rhombohedral Al₄C₃, uniaxial [0001] strain of +1.6%
functional: r2SCAN
theoretical band gap: 1.7 eV
expt.: unstrained Al4C3 (R-3m): band gap = 3.0 eV (approximate value)